DFT results

Formula	Symmetry	Case	Functional	Remark	Result
Zn3Ni2IrZr3	P-62m	-	DFT-LDA	-	heat of formation -0.50 eV atom⁻¹
Ba3In2WO9	P-3m1	-	DFT (r2SCAN)	has imaginary modes	frequency of the most unstable phonon mode -60 1/cm; maximum phonon frequency 824 1/cm
HfSiP	P4/nmm	-	DFT (r2SCAN)	-	ε″ (interband, 0.5 eV) 23; ε″ (interband, 0.75 eV) 21; ε″ (interband, 1 eV) 15; ε″ (interband, 1.25 eV) 13; ε″ (interband, 1.5 eV) 9.4; ε″ (interband, 2 eV) 10
HoWO4Cl	C2/m	-	DFT (r2SCAN)	4f levels left out	energy above the ground-state hull 0.0 meV per atom; crystal density 6.21 g/cm^3; heat of formation with spin-orbit effects included -2.837 eV atom⁻¹
Sn2Au9La3	Immm	-	DFT (r2SCAN)	-	electric field gradient Vzz at Sn 11.3 ×10²¹ V/m²; Sn-site field-gradient asymmetry parameter 0.33
RbCuCl3	C2/c	at 300 K	r²SCAN+rVV10	-	phonon frequency below which 50% of the heat is carried 29 1/cm; phonon frequency below which 90% of the heat is carried 67 1/cm
Sn3Pt4MgBa2	P-4m2	-	DFT (r2SCAN)	-	barium 5p occupation number per atom 6.0; occupied Ba 5p band center relative to the Fermi level -13.46 eV; platinum 5d occupation number per atom 9.2; occupied Pt 5d band center relative to the Fermi level -3.16 eV; tin 5s occupation number per atom 1.6; occupied Sn 5s band center relative to the Fermi level -7.61 eV
LaPb2SbO6	R-3	-	DFT (r2SCAN)	-	energy separation between the two highest valence bands 0.00 eV
MgLi2Br4	Cmmm	substitutional selenium impurity at the bromine site (SeBr), on the 4j site with fractional coordinates 0, 0.26, 0.5	hybrid DFT (HSE06)	-	(+/3+) defect level above the top of the valence band 0.81 eV; (+/3+) defect level below the bottom of the conduction band 4.99 eV; (0/+) defect level above the top of the valence band 1.56 eV; donor ionization energy (0/+) 4.24 eV; acceptor ionization energy (-/0) 1.92 eV; (-/0) defect level below the bottom of the conduction band 3.89 eV
AsS2	P21	p-type transport	r²SCAN + SOC	-	S (600 K, doping 1e+18 cm⁻³) 624 uV/K; S (600 K, doping 1e+19 cm⁻³) 427 uV/K; S (600 K, doping 1e+20 cm⁻³) 238 uV/K; S (600 K, doping 1e+21 cm⁻³) 88 uV/K
Lu2BaO4	Pnma	-	r²SCAN shifted to the HSE06 gap	-	direct absorption edge (α = 1 μm⁻¹) 5.36 eV; calculated energy difference ΔE (absorption onset minus band gap) 0.67 eV; direct absorption edge (α = 10 μm⁻¹) 6.52 eV; 589 nm absorption coefficient due to k-conserving transitions 0.00 per μm; η_max of an ideal 0.5 μm thick solar cell (direct transitions only) 0.0 %
Ba6N2Te3	R-3c	at 300 K	r²SCAN+rVV10	-	a-axis phonon thermal conductivity κph 0.80 W/(m·K); κL along b 0.80 W/(m·K); κ_lat (c axis) 1.1 W/(m·K)
AlNiU	P-62m	-	DFT (r2SCAN)	-	average Bader charge of U 1.11 e; average Bader charge of Ni -1.87 e; average Bader charge of Al 0.76 e
C16H18Cu3N2O18P4	P-1	-	hybrid DFT (HSE06)	-	calculated single-layer band gap 4.05 eV
PtLa2	Pnma	-	DFT (r2SCAN)	-	lowest bare plasma energy over all polarisations 2.33 eV; position of the lowest plasmon resonance 10.91 eV; localised surface plasmon Q factor (−ε1/ε2) for 633 nm light 0.41; fraction of incident sunlight absorbed by an opaque specimen 41 %; luminous transmittance T_lum for a 10 nm thin film 30 %
Zr8C2N3	C2/m	-	DFT (r2SCAN)	-	V/N 15.3 Å³/atom
BaSn(OH)6	P21/c	-	r²SCAN shifted to the HSE06 gap	-	direct absorption edge (α = 1 μm⁻¹) 5.99 eV; calculated energy difference ΔE (absorption onset minus band gap) 0.34 eV; direct absorption edge (α = 10 μm⁻¹) 6.75 eV; 589 nm absorption coefficient due to k-conserving transitions 0.00 per μm; η_max of an ideal 0.5 μm thick solar cell (direct transitions only) 0.0 %
Ta8CN7	Fm-3m	-	DFT (r2SCAN)	-	bulk modulus B 341 GPa
Ni2B/Ga2AsP(110) interface	-	-	DFT (r2SCAN)	-	specific interface energy γi 1.23 J m⁻²
Ga4Pt3Ca2Ge	P-4m2	-	DFT (r2SCAN)	-	absorption cross section per particle volume (C_abs/V) for a small sphere immersed in water, 400 to 700 nm 23 μm²/μm³; absorption cross section per particle volume (C_abs/V) for a small sphere immersed in water, 700 to 1350 nm 4.3 μm²/μm³
BaLaTe2	R-3m	-	DFT (PBEsol)	-	heat of formation -1.68 eV atom⁻¹
Cu2YTlF8	I422	-	DFT (r2SCAN)	-	net magnetization 0.00 μB/atom
Pd5AlSi	P4/mmm	(100) surface, ending in half a plane of Pd2Al over Pd3Si	DFT (r2SCAN)	-	specific surface energy 1.66 J m⁻²
Heusler InAu2Y	-	-	PBEsol + SOC	-	plasma frequency 6.1 eV; rms Fermi velocity √⟨v_F²⟩ 0.83 ×10⁶ m/s; ω_log 5.1 meV; ħω̄_2 8.2 meV; λ⟨(ħω)²⟩ 54 meV²; phonon energy ħω where cumulative λ(ω) reaches λ/2 4.4 meV